Simulation summary

1. Cs2NiPu3O12 (space group P-1): r2SCAN+U Vzz(Cs) 0.91 ×10²¹ V/m², ηQ(Cs) 0.96, unsigned quadrupole coupling constant (QCC) of Cs 0.075 MHz, position of the highest-frequency peak in the cesium NQR spectrum 0.015 MHz, Vzz(Ni) -0.76 ×10²¹ V/m², ηQ(Ni) 0.59
2. Au1 Ba1 Si3 Y1 (space group Fmmm, No. 69): r2SCAN meta-GGA Vzz(Ba) 1.94 ×10²¹ V/m², ηQ(Ba) 0.29, unsigned quadrupole coupling constant (QCC) of Ba 11.1 MHz, position of the highest-frequency peak in the barium NQR spectrum 5.61 MHz, Vzz(Y) -1.01 ×10²¹ V/m²
3. Sc3TiPt4 (space group I4/mmm): r2SCAN meta-GGA atomic volume 17.3 Å³/atom
4. Bi1 Ga2 La5 (space group I4/mcm, No. 140): r2SCAN meta-GGA largest site-resolved magnetic moment 0.09 μ_B, net magnetization 0.04 T, Fermi-level spin polarization magnitude 22 %, ferromagnetic stabilization energy relative to the lowest competing magnetic order 10 meV per magnetic atom
5. Ag3 Cl2 F6 P1 (space group C2/m, No. 12): r2SCAN meta-GGA linear pressure coefficient of Eg -115 meV/GPa, calculated V(dE_g/dV) 2.14 eV, calculated volume deformation potential of the minimum direct band gap 3.44 eV, bulk modulus B 18.7 GPa
6. C10H4ClNO2S2 (space group Pnma, No. 62): r2SCAN+rVV10 Vzz(N) -8.81 ×10²¹ V/m², ηQ(N) 0.01, unsigned quadrupole coupling constant (QCC) of N 4.36 MHz, position of the highest-frequency peak in the nitrogen NQR spectrum 3.27 MHz, Vzz(Cl) 6.51 ×10²¹ V/m², ηQ(Cl) 0.54
7. benitoite-type BaTiGe3O9: r2SCAN meta-GGA C11 159 GPa, C12 60.3 GPa, C13 79.6 GPa, C33 203 GPa, C44 43.9 GPa
8. Mg2 O8 Pt3 (space group R-3m, No. 166): r2SCAN meta-GGA clamped-ion dielectric permittivity ε(∞) 5.38, ionic dielectric constant 4.06, refraction index 2.32, birefringence 0.436, below-gap reflectance 0.158, clamped-ion polarisability 21.6 Å³ per formula unit
9. WSi (space group P4/nmm): r2SCAN meta-GGA E_form -0.23 eV atom⁻¹
10. SrScO(AsO4) (space group C2/c), at 300 K: r2SCAN meta-GGA κ_lat (a axis) 3.0 W m-1 K-1, LTC along the b-axis 2.4 W m-1 K-1, lattice part of the thermal conductivity along c 2.5 W m-1 K-1
11. Ag1 Al8 Ca3 (space group R3m, No. 160): r2SCAN meta-GGA mean Ca Bader volume 14.3 Å³, mean Ag Bader volume 24.7 Å³, mean Al Bader volume 22.3 Å³
12. NbW4 (space group R-3m), (12-35) surface: r2SCAN meta-GGA surface energy γ 3.56 J/m2
13. calcite-type vanadium borate: r2SCAN+U Vzz(V) 7.56 ×10²¹ V/m², ηQ(V) 0.00, unsigned quadrupole coupling constant (QCC) of V 9.51 MHz, position of the highest-frequency peak in the vanadium NQR spectrum 2.04 MHz, Vzz(B) 2.86 ×10²¹ V/m², ηQ(B) 0.00
14. Au1 Ni1 Sn6 (space group R-3, No. 148): DFT (PBEsol) lowest optical phonon frequency at Γ (imaginary shown as negative) 34.10 cm^-1
15. Ge1 La1 Mn2 P1 (space group I4mm, No. 107): r2SCAN meta-GGA G 54.8 GPa, elastic modulus (E) 132 GPa, transverse contraction ratio 0.20, density ρ 6.25 g/cm3, bulk modulus B 71.7 GPa, AU 0.44
16. Al5C3N (space group P63/mmc), at 300 K: r2SCAN meta-GGA lattice thermal conductivity κL 17 W m-1 K-1, lattice thermal conductivity κl in the absence of isotopic disorder 17 W m-1 K-1, lattice thermal conductivity at a grain size of 100 nm 11 W m-1 K-1, lattice contribution to the thermal diffusivity 6.8 mm²/s, CV per unit volume 2.43 MJ/(m³ K), Cv-weighted anharmonic phonon linewidth as % of frequency 2.7
17. Hf2 Mg1 Pt9 (space group P4/mmm, No. 123): r2SCAN meta-GGA average Mg Bader charge 1.65 e, average Hf Bader charge 2.00 e, average Pt Bader charge -0.63 e
18. Cd1 Hg1 Se2 (space group P4/mmm, No. 123), cell parameters taken from CdHgS2: r2SCAN meta-GGA DOS within ~0.2 eV of EF 0.270 states/eV per atom, ⟨vF⟩ 6.407 10⁵ m/s, shear modulus (VRH average) 36.15 GPa, Young's modulus (Voigt–Reuss–Hill average) 98.50 GPa, elastic tensor component C11 166.8 GPa, elastic tensor component C12 113.9 GPa
19. In6 Mg2 Sn1 (space group P-1, No. 2): r2SCAN meta-GGA n(Sn 5p) per atom summed over filled states 2.7, occupied Sn 5p band center relative to the Fermi level -3.12 eV
20. As1 Lu1 O8 V1 Y1 (space group I-4m2, No. 119): mBEEF harmonic average of the effective mass of holes over crystal directions 4.341 m_0, alloy formation enthalpy from the I-4m2 parent compounds Y2VAsO8 and Lu2VAsO8 6.927 meV per atom
21. C15H14N2OSe (space group P-1, No. 2): r2SCAN+rVV10 splitting of the top two valence bands 0.05 eV
22. TiC (100) [Fm-3m] on Nb6C5 (021) [C2/m], lattice match 2: r2SCAN+rVV10 W_sep 2.61 J/m2, shortest interatomic distance across the interface 1.41 Å, CPD 0.700 eV
23. Al1 La6 Zn2 (space group Immm, No. 71): r2SCAN meta-GGA R at λ = 450 nm 64 %, R at λ = 550 nm 67 %, R at λ = 633 nm 67 %, R at λ = 650 nm 67 %
24. stannite CZGS: r2SCAN + SOC (remark: The undoped crystal's own electrons and holes change the coefficient by 10 μV/K or more up to 10¹⁹ per cm³ at 900 K, and the second set's often at heavier doping and lower temperature too. Those values hang on the gap, and on giving electrons and holes the same relaxation time. r2SCAN usually makes a gap too narrow. HSE06 gives these bands a gap of 1.64 eV) thermoelectric power of the undoped crystal at 600 K with density-of-states scattering -628 μV/K, thermoelectric power of the undoped crystal at 900 K with density-of-states scattering -411 μV/K
25. Ca3 Mg1 Te4 (space group Cmmm, No. 65): r2SCAN+rVV10 n(Te 5s) per atom summed over filled states 1.8, tellurium 5s band centre (filled states only, valence band top at zero) -10.22 eV, n(Te 5p) per atom summed over filled states 5.4, tellurium 5p band centre (filled states only, valence band top at zero) -1.77 eV
26. CrFe2Co (space group P4/mmm): r2SCAN meta-GGA ρ × λ (worst axis) 21.4 ×10⁻¹⁶ Ω m², transport spin polarization -49 %
27. Li3La2AlSn4 (space group P-4m2): r2SCAN meta-GGA mean imaginary part of the interband dielectric function from 800 to 2500 nm 20
28. Mg2 Pt3 Zr2 (space group R3m, No. 160): r2SCAN meta-GGA ρ × λ (worst axis) 94.5 ×10⁻¹⁶ Ω m²
29. GeSbSe3 (space group R-3): rVV10 (remark: without LO-TO splitting) highest Γ-point phonon frequency 294 cm^-1
30. C28H20Cl6N4 (space group P-1, No. 2): r2SCAN+rVV10 effective mass of electrons 1.70 m_0
31. Cd1 Mg1 S2 (space group I41/amd, No. 141): r2SCAN meta-GGA atomic volume 19.1 Å³/atom
32. La3Ag2Al (space group P4/mmm): r2SCAN meta-GGA E_form -0.31 eV atom⁻¹